DFT results

## LiAlTe2 (I-42d)
r2SCAN results
lattice thermal conductivity along a at 300 K by the Boltzmann equation in r2SCAN: 6.39 W/(m K)
lattice thermal conductivity along b at 300 K by the Boltzmann equation in r2SCAN: 6.39 W/(m K)
lattice thermal conductivity along c at 300 K by the Boltzmann equation in r2SCAN: 8.60 W/(m K)
free path beyond which half of the heat is carried at 300 K by the Boltzmann equation in r2SCAN: 112.1 nm
mean lattice thermal conductivity with one isotope of each element at 300 K by the Boltzmann equation in r2SCAN: 7.44 W/(m K)
share of the heat-carrying phonons' scattering that is by four-phonon collisions at 300 K by the Boltzmann equation in r2SCAN: 14.4 %

## Cs3Cu3P2 (R-3m)
r2SCAN results
lattice thermal conductivity along a at 300 K by the Boltzmann equation in r2SCAN: 0.69 W/(m K)
lattice thermal conductivity along b at 300 K by the Boltzmann equation in r2SCAN: 0.69 W/(m K)
lattice thermal conductivity along c at 300 K by the Boltzmann equation in r2SCAN: 0.57 W/(m K)
free path beyond which half of the heat is carried at 300 K by the Boltzmann equation in r2SCAN: 2.9 nm
mean lattice thermal conductivity with one isotope of each element at 300 K by the Boltzmann equation in r2SCAN: 0.65 W/(m K)
share of the heat-carrying phonons' scattering that is by four-phonon collisions at 300 K by the Boltzmann equation in r2SCAN: 27.4 %